Simulation summary

[r²SCAN shifted to the HSE06 gap] Rb2KIrO6 (rubidium potassium iridium oxide) [Fm-3m]: optical absorption coefficient for vertical transitions at a wavelength of 589 nm = 2.2 per μm, maximum theoretical PV efficiency for a 0.5-micrometer-thick absorber (direct absorption only) = 21.5 %
[r²SCAN shifted to the HSE06 gap] SrNbH5 (strontium niobium hydride) [Pnnm]: optical absorption coefficient for vertical transitions at a wavelength of 589 nm = 23 per μm, maximum theoretical PV efficiency for a 0.5-micrometer-thick absorber (direct absorption only) = 6.0 %
[r²SCAN shifted to the HSE06 gap] ZrCoBi [F-43m]: optical absorption coefficient for vertical transitions at a wavelength of 589 nm = 0.00 per μm, maximum theoretical PV efficiency for a 0.5-micrometer-thick absorber (direct absorption only) = 8.4 %